We ran PBE on MgCuPI in #123 and found that its ρ<sub>calc</sub> is 4.851 g/cm3, its average nearest-neighbor distance ⟨d<sub>NN</sub>⟩ is 2.741 Å, its unit-cell parameter a is 3.877 Å, its lattice constant c is 5.596 Å and its I-site bond length averaged over the 6 nearest neighbours is 2.760 Å.

We ran r2SCAN on CoPd<sub>4</sub>Be<sub>5</sub> in #123 and found that its ρ<sub>calc</sub> is 8.33 g/cm3, its E<sub>hull</sub> (compound itself excluded from the hull) is 2 meV/atom, its cohesive energy per atom is 4.52 eV/atom and its density of states at the Fermi energy is 0.19 per eV per atom.

We ran r2SCAN+U on K<sub>2</sub>AgMoF<sub>6</sub> in #225 and found that its ρ<sub>calc</sub> is 3.84 g/cm3 and its E<sub>hull</sub> (compound itself excluded from the hull) is 88 meV/atom.

When α-Ga-type B is calculated with PBE, the ρ<sub>calc</sub> is 2.81 g/cm3, the E<sub>hull</sub> (compound itself excluded from the hull) is 274 meV/atom, the cohesive energy per atom is 5.98 eV/atom and the density of states at the Fermi energy is 0.04 per eV per atom. Measurements on B (phase not stated) find a cohesive energy of 5.81 eV per atom. Measurements on B (β-rhombohedral, R-3m) find a density of 2.34 g/cm³ (grown with N2, under 0.2 wt% N).

We ran r2SCAN+rVV10 on Ba4N2ClF in R-3m and found that its ρ<sub>calc</sub> is 5.29 g/cm3, its E<sub>hull</sub> (compound itself excluded from the hull) is 1 meV/atom and its cohesive energy per atom is 4.43 eV/atom.

We ran r2SCAN on K<sub>3</sub>HTe in #221 and found that its ρ<sub>calc</sub> is 2.68 g/cm3, its E<sub>hull</sub> (compound itself excluded from the hull) is -20 meV/atom and its cohesive energy per atom is 2.30 eV/atom.

When RbLaZnTe3 in Cmcm is calculated with r2SCAN+rVV10, the ρ<sub>calc</sub> is 5.14 g/cm3, the E<sub>hull</sub> (compound itself excluded from the hull) is 14 meV/atom and the cohesive energy per atom is 3.70 eV/atom.

When Mn<sub>2</sub>PO<sub>3</sub>N in #8 is calculated with r2SCAN+rVV10, the ρ<sub>calc</sub> is 3.68 g/cm3 and the cohesive energy per atom is 5.18 eV/atom.

We ran r2SCAN on SrCu<sub>4</sub>P<sub>3</sub> in #123 and found that its ρ<sub>calc</sub> is 5.89 g/cm3, its E<sub>hull</sub> (compound itself excluded from the hull) is 9 meV/atom, its cohesive energy per atom is 3.90 eV/atom and its density of states at the Fermi energy is 0.27 per eV per atom.

When KHg<sub>2</sub> in #180 (spin polarisation off) is calculated with r2SCAN, the ρ<sub>calc</sub> is 7.69 g/cm3, the cohesive energy per atom is 0.81 eV/atom and the density of states at the Fermi energy is 0.64 per eV per atom. In experiments on KHg2 (α, KHg2 type, orthorhombic, Imma), the density is 7.95 g/cm³.

We ran r2SCAN on Sr<sub>3</sub>MgGe<sub>2</sub>O<sub>8</sub> in #164 and found that its ρ<sub>calc</sub> is 4.91 g/cm3 and its cohesive energy per atom is 5.37 eV/atom.

We ran r2SCAN+rVV10 on CoNbTe<sub>2</sub> in #53 and found that its ρ<sub>calc</sub> is 7.44 g/cm3, its cohesive energy per atom is 4.57 eV/atom and its density of states at the Fermi energy is 0.52 per eV per atom.

When CaCu3Al4O12 in Im-3 is calculated with r2SCAN, the ρ<sub>calc</sub> is 4.90 g/cm3, the cohesive energy per atom is 5.31 eV/atom and the density of states at the Fermi energy is 0.43 per eV per atom.

When LaAuSb<sub>2</sub> in #129 is calculated with r2SCAN+rVV10, the ρ<sub>calc</sub> is 9.21 g/cm3, the E<sub>hull</sub> (compound itself excluded from the hull) is 32 meV/atom, the cohesive energy per atom is 4.25 eV/atom and the density of states at the Fermi energy is 0.24 per eV per atom.

When HfMoSi in #189 is calculated with r2SCAN, the ρ<sub>calc</sub> is 10.18 g/cm3, the E<sub>hull</sub> (compound itself excluded from the hull) is 81 meV/atom, the cohesive energy per atom is 6.21 eV/atom and the density of states at the Fermi energy is 0.79 per eV per atom.

When BaFeSi2O6 in P-1 is calculated with r2SCAN+U, the ρ<sub>calc</sub> is 3.90 g/cm3.